Simulation summary

Calculations on hexagonal Co$_{2}$OS in P-6m2 with BLYP yield a cell volume V of 44.11 Å³ and a number of atoms in the cell of 4. Calculations on monoclinic MnCdCu$_{4}$Si$_{2}$Se$_{8}$ in Pm with DFT-PBE yield a volume of the conventional unit cell (Z = 1) of 371.5 Å³. Calculations on orthorhombic ZnSnPAs in Pmm2 with DFT-PBEsol yield a unit-cell volume of 96.57 Å³ and a number of atoms in the cell of 4. Calculations on cubic carbon dioxide in Fm-3m with PW91 yield a conventional cell volume (12 atoms) of 92.34 Å³ and a volume per atom of 7.695 Å³. With r2SCANh, we obtain for triclinic Cu$_{15}$PdGa$_{16}$Se$_{16}$S$_{15}$I in P1 a conventional cell volume (64 atoms) of 1311 Å³. With optB88-vdW, we obtain for rhombohedral KIrS$_{2}$ in R-3m a volume of the unit cell (hexagonal axes, Z = 3) of 241.0 Å³. With DFT (r2SCAN), we obtain for cubic Ba$_{6}$ZrO$_{8}$ in Fm-3m a unit cell volume (Z = 4) of 1250 Å³. With hybrid DFT (HSE06), we obtain for tetragonal PdNiSn in P4$_{2}$/mmc a unit cell volume (Z = 2) of 101.8 Å³. Calculations on orthorhombic Mg$_{3}$NiO$_{4}$ in Cmmm with DFT-PBEsol yield a volume of the unit cell (16 atoms) of 147.3 Å³ and a volume per atom of 9.207 Å³. With DFT-PBEsol, we obtain for tetragonal MoCu in P4/nmm a volume of the conventional unit cell (Z = 2) of 54.68 Å³. With PET-OMAD-S (machine-learned potential), we obtain for orthorhombic TiV$_{2}$Si$_{6}$ in C222 a volume of the conventional unit cell (Z = 2) of 231.9 Å³ and a volume per atom of 12.89 Å³. Calculations on ZrNiPb in F-43m with DFT-PBE yield a unit cell volume (12 atoms) of 243.1 Å³ and a volume per atom of 20.26 Å³. Calculations on Ca2PdAuP2 in Amm2 with HSEsol yield a conventional cell volume (12 atoms) of 238.5 Å³ and a volume per atom of 19.87 Å³. With Stillinger-Weber (force field), we obtain for cubic cadmium(II) sulfide in F-43m a volume of the unit cell (Z = 4) of 198.7 Å³ and a volume per atom of 24.83 Å³. With MACE-MPA-0+D3(BJ) (machine-learned potential), we obtain for triclinic SeS$_{7}$ in P1 a unit-cell volume of 218.7 Å³, a number of atoms in the cell of 8 and a volume per atom of 27.33 Å³. Calculations on monoclinic LiScBiNbO$_{6}$ in Pm with CHGNet 0.3.0 (machine-learned potential) yield a unit-cell volume (Z = 1) of 140.4 Å³. Calculations on monoclinic tungsten diarsenide in C2/m with PET-OMat-S (machine-learned potential) yield a cell volume V of 208.4 Å³ and a number of formula units Z of 4. With optB86b-vdW+U, we obtain for cubic Pb$_{6}$SiO$_{8}$ in F-43m a unit cell volume (60 atoms) of 1188 Å³. With DFT-PBE, we obtain for orthorhombic HfWRu$_{2}$ in Pmmm a volume of the unit cell (Z = 1) of 64.49 Å³. With DFT-PBE, we obtain for cubic RbLiSn$_{2}$ in Fd-3m a unit cell volume (64 atoms) of 2346 Å³. With DFT (r2SCAN), we obtain for tetragonal Zr$_{9}$Pd$_{11}$ in I4/m a conventional cell volume (40 atoms) of 736.4 Å³ and a volume per atom of 18.41 Å³. With DFT-PBE, we obtain for orthorhombic MgGaAlO$_{4}$ in Imma a unit cell volume of 287.3 Å³ and a number of formula units Z of 4. Calculations on tetragonal Zr$_{2}$CuAl$_{8}$ in P4/mmm with DFT-PBEsol yield a unit cell volume of 182.5 Å³ and a number of atoms in the cell of 11. Calculations on monoclinic Cu$_{2}$Se$_{3}$ in C2 with r2SCAN+rVV10 yield a unit cell volume of 192.9 Å³ and a number of formula units Z of 2. Calculations on CsCl-type TiRu with PET-OMat-S (machine-learned potential) yield a volume of the unit cell (2 atoms) of 29.24 Å³. With r2SCAN+rVV10, we obtain for B4N4Zn in P-3m1 a unit cell volume (Z = 2) of 174.8 Å³. With DFT-PBE, we obtain for TaVC2 in R-3m a conventional cell volume (hexagonal axes) of 122.2 Å³, a number of formula units Z of 3 and a volume per atom of 10.18 Å³. With DFT (r2SCAN), we obtain for hexagonal In$_{3}$BN$_{4}$ in P-6m2 a unit cell volume (8 atoms) of 107.9 Å³ and a volume per atom of 13.49 Å³. With optB86b-vdW, we obtain for rhombohedral CuZnTe$_{2}$ in R3m a unit-cell volume (hexagonal axes, 12 atoms) of 320.9 Å³. Calculations on rhombohedral Ti$_{5}$Al$_{2}$C$_{2}$N in R-3m with DFT (r2SCAN) yield a cell volume V (hexagonal axes) of 386.5 Å³ and a number of formula units Z of 3. With DFT-PBEsol, we obtain for orthorhombic chromium diantimonide in Pnn2 a volume of the conventional unit cell of 131.5 Å³ and a number of atoms in the cell of 6. With DFT-PBEsol, we obtain for trigonal In$_{2}$AsSb in P3m1 a volume of the conventional unit cell of 377.1 Å³ and a number of atoms in the cell of 12.